Computed values

Calculations on Cu3In2GaSe6 [C2] with r²SCAN yield a hull distance of 4 meV atom⁻¹, a cohesive energy E_c of 3.43 eV per atom and a crystal density of 5.65 g cm⁻³.